DFT results

* orthorhombic In2Ga5As6Sb in Imm2, #44, neutral As-site vacancy (site 6 of 6), pure-element reservoirs, 28-atom supercell: SevenNet-l3i5 (machine-learned potential) ΔE_f 2.31 eV